- zircon-type ScPO4 (I41/amd), at 300 K: r2SCAN frequency at which the normalised accumulated lattice thermal conductivity reaches 50% 126 cm⁻¹, frequency at which the normalised accumulated lattice thermal conductivity reaches 90% 290 cm⁻¹
- Cu₃GeMg₂ (P6₃/mmc, #194), (101̄2) facet: r2SCAN surface energy 1.2 J/m2
- La₅MgTe₈ (I4̄, #82): r²SCAN+rVV10 ωp 1.32 eV, vF,rms 2.05 ×10⁵ m/s, figure of merit ρ0λ 59.5 ×10⁻¹⁶ Ω m², minimum plasma energy ħω_p 1.20 eV, largest principal value of ωp 1.38 eV, ρλ product along the best axis 55.0 ×10⁻¹⁶ Ω m²
- Ag₂BaO₄ (I4₁/a, #88): r2SCAN vibrational Helmholtz free energy at 50 K 56 meV atom⁻¹, vibrational Helmholtz free energy at 100 K 54 meV atom⁻¹, vibrational Helmholtz free energy at 200 K 41 meV atom⁻¹, vibrational Helmholtz free energy at 298 K 20 meV atom⁻¹, vibrational Helmholtz free energy at 600 K -81 meV atom⁻¹, vibrational Helmholtz free energy at 1000 K -272 meV atom⁻¹
- CoNi₅Si₂ (P4/mmm, #123), (001) facet: r2SCAN surface energy 2.6 J/m2
- S₂SeSn₃Te (P1̄, #2): PET-OMat-S (machine-learned potential) cell volume per atom 29 Å³/atom
- Al₅CuIrTi (P3m1, #156): MS2 average DOS within approximately ±0.2 eV of the Fermi level 0.359 states/eV per atom
- β-Si3N4 (P63/m), interstitial Pt: r²SCAN with HSE06 band edges (remark: further charges may be stable) zero-phonon energy for electron capture at a centre of charge +1 3.89 eV, Franck–Condon shift for electron capture at charge +1 1.40 eV, avg. phonon energy (e⁻ capture at q = +1) 53 meV, classical nonradiative multiphonon (NMP) barrier for electron capture in charge state +1 1.11 eV, vertical emission energy for radiative electron capture by the +1 state 2.49 eV, PL FWHM (300 K, electron capture, initial charge +1) 0.73 eV
- calcium indium oxide (Fd3̄m, #227): r²SCANh, of the electrons alone, at long wavelengths Δn 0.000, index of refraction (n) 1.882
- GaInSe₄Zn (I4̄, #82): r²SCAN and r²SCAN+rVV10 largest ωLO among the polar modes 270 cm⁻¹
- BaHPSr (P6₃mc, #186): r2SCAN cell volume per atom 29 Å³/atom
- Bi2OSe2 (Cmc21): HSE06 + spin-orbit coupling thermopower S (undoped, a direction, 600 K) -364 μV K⁻¹, thermopower S (undoped, a direction, 900 K) -285 μV K⁻¹, thermopower S (undoped, b direction, 600 K) -330 μV K⁻¹, thermopower S (undoped, b direction, 900 K) -254 μV K⁻¹, undoped thermopower at 600 K with ∇T along c -144 μV K⁻¹, undoped thermopower at 900 K with ∇T along c -71 μV K⁻¹
- AlHf₂Zn (Amm2, #38): r2SCAN average atomic basin volume of hafnium from Bader analysis 17.7 Å3, average atomic basin volume of zinc from Bader analysis 21.0 Å3, average atomic basin volume of aluminum from Bader analysis 17.6 Å3
- HfSn₂ (Cmcm, #63): r2SCAN frequency of the lowest Γ-point optical mode (negative values denote imaginary frequencies) 57.75 cm⁻¹
- H₆ILi (Immm, #71): r²SCAN+rVV10 ΔEf -0.3 eV per atom
- Al₃CuLa (I4mm, #107), neutral Cu monovacancy, copper-rich environment: r2SCAN formation energy E_f 1.7 eV
- amorphous Al₁₆.₆Si₁₆.₆Ca₈.₃O₄₂N₁₆.₄: r²SCAN+rVV10 (remark: a learned potential made the glass) mean Born effective charge of aluminum 2.64 e, mean Born effective charge of calcium 2.42 e, mean Born effective charge of nitrogen -2.18 e, mean Born effective charge of oxygen -1.88 e, mean Born effective charge of silicon 3.05 e
- LiMn₂O₉P₂ (Pnma, #62): r²SCAN+U computed minimum direct energy gap 0.65 eV
- HfSnO4 (C2/c): HSE06 computed lowest direct band-gap energy E_dir 5.050 eV
- AlGaHgTe₄ (I4̄, #82): r²SCAN+rVV10 m*_DOS (electrons) 0.53 mₑ, 300 K effective density of conduction-band states NC 9.6e+18 per cm³, energy separation between the two lowest conduction bands 0.14 eV, effective mass of holes 0.61 mₑ, DOS effective mass m*_DOS (holes) 1.3 mₑ, effective density of states in the valence band at 300 K 3.8e+19 per cm³
- zincblende boron monophosphide, uniaxial [001] strain of -2.4%: r2SCAN frequency of the lowest Γ-point optical mode (negative values denote imaginary frequencies) 829.4 cm⁻¹
- K₃O₂Pt (Pnnm, #58): r2SCAN magnetic moment per atom 0.0 μB per atom
- EuN₄Sr (C2, #5): r2SCAN cell volume per atom 15 Å³/atom
- AgCuOTe (P4/nmm, #129): r2SCAN Te 5s PDOS per atom integrated over occupied states 1.9, centroid of the occupied Te 5s PDOS (EF = 0) -11.19 eV, Te 5p PDOS per atom integrated over occupied states 4.5, centroid of the occupied Te 5p PDOS (EF = 0) -2.59 eV